DFT results

* CaAgGe2 [P21/m], (010) surface, 6.4 Å film: HISS calculated band gap 0.00 eV
* ordered Sn1.5Ge1.5N4 [R-3m]: r2SCANh calculated band gap 2.01 eV
* C3H5NO2SZn [P212121]: HSE06 calculated band gap 5.63 eV
* NaAgBiSnO6 [C2]: r²SCAN calculated band gap 0.43 eV
* GaPS2Se2 [P1], on the lattice of AlPS2Se2: mBJ calculated band gap 2.59 eV
* BaCa2Y6O12 [P-6]: DD-RSH-CAM with spin-orbit coupling calculated band gap 5.91 eV
* YSeI [Pmmn]: HSE06 calculated band gap 3.06 eV
* LiAg5Br2Cl4 [Amm2]: HSE06 calculated band gap 2.53 eV